Computed values

compound; symmetry; functional; magnetic moment per formula unit [μB]
Sc2CO; R-3m; HSE06+D3; 0.00
ilmenite-type CuVO3; R-3; r²SCAN+U; 0.00